DFT results

r²SCAN+U run on triclinic Li4CoO4 (P-1, triclinic) finished: effective mass mn* for electrons 17° away from [01−1] = 24 m_0, effective mass mn* for electrons 10° away from the a axis = 35 m_0
r²SCAN+rVV10 run on melt-quenched amorphous BiAlTaOx (Bi:Al:Ta = 61:32:7) (remark: a learned potential made the glass) finished: Cahill-Pohl lower limit to the thermal conductivity at 300 K = 0.59 W/mK, Cahill minimum lattice thermal conductivity κ_min at high temperature = 0.62 W/mK, longitudinal acoustic (LA) sound velocity vLA = 3.36 km s⁻¹, shear sound velocity = 1.79 km s⁻¹
HSE06+SOC run on AlP–Ga0.4375Al0.5625P heterointerface grown on Ga0.4375Al0.5625P(001) finished: conduction band lineup (second layer measured from the first layer) = 0.264 eV, valence band lineup (first layer measured from the second layer) = -0.259 eV, calculated band gap Eg of the first layer = 2.231 eV, calculated band gap Eg of the second layer = 2.235 eV
r²SCAN+rVV10 run on V (110) coating on Y2O3 (110) (bixbyite structure) (remark: this method failed a lab check: a work of adhesion's change between two substrates) finished: work of interfacial separation per unit area = 1.72 J/m2, work of adhesion (lesser of the work of separation and twice the metal surface energy) = 1.72 J/m2, wetting angle θ = 114 °
r2SCAN run on CrPt4NiP (P4/mmm) finished: V/N = 14 Å³ per atom
r2SCAN run on tetragonal ZrCu2Al2 (I4/mmm, tetragonal) finished: lightness (L*) = 78, a* value = 2, yellowness (b*) = 4, CIELAB chroma = 4
r2SCAN run on cubic TiMoFe4 (F-43m, cubic) finished: elastic constant C11 = 276 GPa, elastic constant C12 = 107 GPa, elastic constant C44 = 106 GPa
r2SCAN run on monoclinic MgSiAsP (Cc, monoclinic), at a temperature of 300 K finished: single-grain lattice thermal conductivity κl (a axis, 100 nm grain) = 7.5 W/mK, κL ∥ b (within one 100 nm grain) = 6.8 W/mK, intragrain lattice thermal conductivity along c for a grain size of 100 nm = 7.0 W/mK
optB86b-vdW run on rhombohedral MgHf2C (R-3m, rhombohedral) (remark: doubtful: it includes the strain energy of another functional's geometry) finished: E_f = -0.5 eV per atom
r²SCAN+SOC run on KPd2O3 (R-3m), electrons (remark: The undoped crystal's own electrons and holes change the coefficient by 10 μV/K or more up to 10¹⁹ per cm³ at 600 K and up to 10²⁰ at 900 K, and the second set's often at heavier doping and lower temperature too. Those values, of which some even have their sign reversed, hang on the gap, and on giving electrons and holes the same relaxation time. r2SCAN usually makes a gap too narrow. HSE06 gives these bands a gap of 1.71 eV) finished: thermoelectric power at 300 K and a carrier density of 1e+18 cm⁻³ = -768 μV K⁻¹, thermoelectric power at 300 K and a carrier density of 1e+19 cm⁻³ = -570 μV K⁻¹, thermoelectric power at 300 K and a carrier density of 1e+20 cm⁻³ = -372 μV K⁻¹, thermoelectric power at 300 K and a carrier density of 1e+21 cm⁻³ = -174 μV K⁻¹
r2SCAN run on L12 Ni3Fe (Pm-3m, cubic), (111) plane strained biaxially by +4.5% finished: lattice parameter along the a axis = 3.592 angstrom, D_calc = 8.332 g/cc, mean NN distance = 2.483 angstrom, minimum first-shell coordination distance d_min of Ni = 2.483 angstrom, maximum first-shell bond length around nickel = 2.596 angstrom, relative change in the (111) interplanar spacing = -2.449 %; vs lab value: unstrained Ni3Fe (L1_2, Pm-3m): a = 3.54 Å
r²SCAN+U run on triclinic Ni9O10 (P-1, triclinic) finished: effective mass of electrons (18° from the normal to the a–c plane) = 1.2 m_0, effective mass mn* for electrons 8° away from the a axis = 5.4 m_0
HSE06 run on monoclinic C12H30I4N2 (C2/m, monoclinic) finished: calculated min. direct gap = 2.81 eV, calculated energy gap including spin-orbit interaction = 2.65 eV, calculated lowest direct energy gap with spin–orbit effects = 2.65 eV
r2SCAN run on tetragonal Zr4Ag (I4/mmm, tetragonal) finished: modulus of rigidity = 40.5 GPa, Young modulus = 107 GPa, Poisson's ratio ν = 0.32, D_calc = 7.15 g/cc, B = 98.2 GPa, AU = 1.0
r2SCAN run on cubic MgRuCuSn (F-43m, cubic) finished: first-neighbor distance r(Mg–Cu) = 2.73 angstrom, first-neighbor distance r(Mg–Ru) = 2.73 angstrom, first-neighbor distance r(Ru–Sn) = 2.73 angstrom
r2SCAN run on CaPd8Al4 (I4/mmm) finished: volume-normalised absorption cross-section of a small spherical particle in water over 400–700 nm = 20 μm²/μm³, volume-normalised absorption cross-section of a small spherical particle in water over 700–1350 nm = 4.8 μm²/μm³
r2SCAN run on monoclinic HfTi2Pd4As4 (Pm, monoclinic) finished: mean Bader effective charge QB of Hf = 1.73 e, mean Bader effective charge QB of Ti = 1.48 e, mean Bader effective charge QB of Pd = -0.44 e, mean Bader effective charge QB of As = -0.73 e
r2SCAN run on Ca3Pd2Al9 (Immm) finished: modulus of rigidity = 53.1 GPa, Young modulus = 128 GPa, Poisson's ratio ν = 0.21, D_calc = 3.54 g/cc, B = 72.8 GPa, AU = 0.10
r2SCAN run on Hf4CoCu (P4/mmm) finished: first-neighbor distance r(Hf–Co) = 2.76 angstrom, first-neighbor distance r(Hf–Cu) = 2.83 angstrom
r2SCAN run on rhombohedral CaIr3Si7(11-23) surface (R-3c, rhombohedral), outermost layer Ca, subsurface Si and, on the other side, outermost layer Si, subsurface Si and 2 Si finished: mean surface excess energy per unit area = 1.43 J/m2, tensile surface stress averaged over both faces and all in-plane directions = 2.2 N/m
r2SCAN run on SrLaGa3O7 (Cmm2), at 300 K finished: median phonon MFP for thermal transport = 5.6 nm, median vg (heat carriers) = 2.6 km s⁻¹, median τ of heat-carrying phonons = 2.1 ps
r2SCAN run on orthorhombic ZnPdPt2O6(110) surface (Cmmm, orthorhombic), outermost layer half a layer of ZnPt, subsurface 2 O, from the bulk band edges finished: surface ionization potential (IP) = 5.2 eV
HSE06+SOC run on Ga0.125In0.875As–Al0.625Ga0.375As0.5625Sb0.4375 heterointerface grown on In0.375Al0.625As(001) finished: conduction band lineup (second layer measured from the first layer) = 1.14 eV, valence band lineup (first layer measured from the second layer) = 0.0108 eV, calculated band gap Eg of the first layer = 0.376 eV, calculated band gap Eg of the second layer = 1.52 eV
r²SCAN+rVV10 run on cubic Ce3Au3Bi4 (I-43d, cubic), at a temperature of 600 K finished: isotopically pure κph = 0.77 W/mK, volumetric heat capacity at constant volume = 1.53 MJ/(m³ K), specific-heat-weighted anharmonic phonon linewidth in percent of frequency = 3.8, cubic anharmonic force as a percentage of the harmonic force at classical thermal displacements = 29